1. CaNi2Sb2 (space group I4/mmm): DFT-r2SCAN reflectivity (450 nm) 34 %, reflectivity (550 nm) 49 %, reflectivity (633 nm) 48 %, reflectivity (650 nm) 47 %
2. InGaZnO4 (space group No. 10), H_i–Ga_Zn, an ordered alloy: DFT-HSE06 total magnetisation (charge state +2) 0 μB